First-principles data

We ran r²SCAN+rVV10 on monoclinic MnVSe3 (P2_1/m) and found that its unit cell volume is 202.9 Å³ and its number of atoms in the cell is 10.